r²SCAN+U run on triclinic CoGa₂O₅ (P1̄) finished: volume of the conventional unit cell (32 atoms) = 325.8 Å³
TM run on cubic MgTe (Fm3̄m) finished: volume of the conventional unit cell (Z = 4) = 204.7 Å³
PET-OMat-S (machine-learned potential) run on orthorhombic Co₆NiPd (Pmm2) finished: volume of the conventional unit cell (Z = 1) = 91.66 Å³
DFT (r2SCAN) run on orthorhombic Zr₄CoCu₃ (Pmm2) finished: volume of the conventional unit cell = 138.2 Å³, number of atoms in the cell = 8
DFT (r2SCAN) run on face-centered cubic Pb finished: volume of the conventional unit cell = 124.7 Å³, number of atoms in the cell = 4, volume per atom = 31.17 Å³
DFT (PBEsol) run on tetragonal Ag₂LaSi₂ (P4/mmm) finished: volume of the conventional unit cell (Z = 1) = 95.70 Å³
DFT (PBEsol) run on tetragonal Ga₂S₂Te (I4₁md) finished: volume of the conventional unit cell = 502.4 Å³, number of atoms in the cell = 20
RPBE run on GaP finished: volume of the conventional unit cell = 171.0 Å³, number of formula units Z = 4
MACE-MPA-0+D3(BJ) (machine-learned potential) run on monoclinic Mg₃Be₃NiO₈ (C2/m) finished: volume of the conventional unit cell = 250.6 Å³, number of atoms in the cell = 30, volume per atom = 8.354 Å³
DFT (r2SCAN) run on orthorhombic DyNiRh (Imma) finished: volume of the conventional unit cell (12 atoms) = 193.3 Å³
DFT (PBEsol) run on triclinic SnSiGe₂O₈ (P1̄) finished: volume of the conventional unit cell = 116.0 Å³, number of formula units Z = 1, volume per atom = 9.664 Å³
r²SCAN+rVV10 run on orthorhombic NaGaSe₂ (Pna2₁) finished: volume of the conventional unit cell (16 atoms) = 399.7 Å³
r²SCAN+U+rVV10 run on Sr2MnO3Br (P4/nmm) finished: volume of the conventional unit cell (Z = 2) = 232.7 Å³, volume per atom = 16.62 Å³
vdW-DF2 run on half-Heusler TiPdGe finished: volume of the conventional unit cell = 230.2 Å³, number of formula units Z = 4
EAM (force field) run on ZrFeNi3Pd (R3m) finished: volume of the conventional unit cell (hexagonal axes, Z = 3) = 239.5 Å³, volume per atom = 13.31 Å³
hybrid DFT (HSE06) run on tetragonal CaPt₃B (P4mm) finished: volume of the conventional unit cell (Z = 1) = 78.20 Å³, volume per atom = 15.64 Å³
r²SCAN+U run on rhombohedral Ba₆Ni₃Sc₂IrO₁₈ (R3̄m) finished: volume of the conventional unit cell (hexagonal axes) = 1185 Å³, number of formula units Z = 3
PET-OMat-S (machine-learned potential) run on PtCd5 (P-62m) finished: volume of the conventional unit cell (Z = 1) = 120.2 Å³, volume per atom = 20.04 Å³
SevenNet-l3i5 (machine-learned potential) run on monoclinic ordered BeHg₀.₅Zn₀.₅Te₂ (Cm) finished: volume of the conventional unit cell (16 atoms) = 447.5 Å³
PET-MAD-S 1.6 (machine-learned potential) run on orthorhombic Na₂InI₃ (Immm) finished: volume of the conventional unit cell = 433.0 Å³, number of atoms in the cell = 12
DFT (r2SCAN) run on rhombohedral CaCu₄P₂ (R3̄m) finished: volume of the conventional unit cell (hexagonal axes) = 308.7 Å³, number of formula units Z = 3
MACE-MPA-0 (machine-learned potential) run on trigonal AgInRuH₆ (P312) finished: volume of the conventional unit cell (Z = 1) = 92.01 Å³, volume per atom = 10.22 Å³
r²SCAN+rVV10 run on trigonal Pb₃BrI₅ (P3m1) finished: volume of the conventional unit cell (9 atoms) = 371.6 Å³, volume per atom = 41.29 Å³
DFT (PBE) run on scheelite HfGeO₄ finished: volume of the conventional unit cell = 256.0 Å³, number of atoms in the cell = 24